First-principles data

Q: What does PET-OMat-S (machine-learned potential) give for cesium monoantimonide (F-43m, No. 216)?
A: The conventional cell volume (Z = 4) is 714.2 Å³.

Task: estimate the DFT (LDA) result for niobium metal (Fm-3m, No. 225).
Answer: conventional cell volume 70.37 Å³ and number of atoms in the cell 4

Task: estimate the DFT-r2SCAN result for La4CoPdSn8 (Cm).
Answer: conventional cell volume (28 atoms) 751.5 Å³

Q: What does PET-MAD-S 1.6 (machine-learned potential) give for In4P2NSb (Cm, No. 8)?
A: The conventional cell volume (16 atoms) is 392.8 Å³.

Q: What does r²SCAN+U give for cesium chromium trichloride (Cmcm, No. 63)?
A: The conventional cell volume (Z = 4) is 573.8 Å³ and the volume per atom is 28.69 Å³.

Q: What does MACE-MPA-0 (machine-learned potential) give for InGa3As3P (R3m, No. 160)?
A: The conventional cell volume (hexagonal axes) is 586.3 Å³ and the number of formula units Z is 3.

Task: estimate the DFT-r2SCAN result for NaI3Br3 (P1).
Answer: conventional cell volume (Z = 2) 528.4 Å³

Q: What does SevenNet-0 (machine-learned potential) give for MnCoSn (P63/mmc, No. 194)?
A: The conventional cell volume is 88.37 Å³ and the number of atoms in the cell is 6.

Task: estimate the DFT-r2SCAN result for Ba5C2F2 (I4/mmm, No. 139).
Answer: conventional cell volume 676.3 Å³, number of formula units Z 2 and volume per atom 37.57 Å³

Task: estimate the PBE+D3(BJ) result for WMo3Se6Te2 (Pm).
Answer: conventional cell volume 251.3 Å³ and number of atoms in the cell 12

Task: estimate the DFT-PBEsol result for Mg2Sn2SiO8 (C2/m, No. 12).
Answer: conventional cell volume (26 atoms) 295.5 Å³ and volume per atom 11.37 Å³

Q: What does r²SCAN+U+rVV10 give for YTiAsO6 (P312, No. 149)?
A: The conventional cell volume (9 atoms) is 103.8 Å³.